orthorhombic Cu₃S₂Se₂Ta in No. 35, n-type carriers by r²SCAN + spin-orbit coupling => Seebeck coefficient at 900 K (doping 1e+18 per cm³) -748 μV/K, Seebeck coefficient at 900 K (doping 1e+19 per cm³) -549 μV/K, Seebeck coefficient at 900 K (doping 1e+20 per cm³) -351 μV/K, Seebeck coefficient at 900 K (doping 1e+21 per cm³) -156 μV/K
hexagonal AgErSi in No. 189, hole carriers by HSE => Seebeck coefficient at 900 K (doping 1e+18 per cm³) -13 μV/K, Seebeck coefficient at 900 K (doping 1e+19 per cm³) -13 μV/K, Seebeck coefficient at 900 K (doping 1e+20 per cm³) -6 μV/K, Seebeck coefficient at 900 K (doping 1e+21 per cm³) 55 μV/K